compound, space group, theory, D(EF) with spin-orbit interaction [per eV per atom]
LiSc₂SnO, P4/mmm, DFT (r2SCAN), 0.36
Ba₂Pd₅Sn₃, Ibam, DFT (r2SCAN), 0.49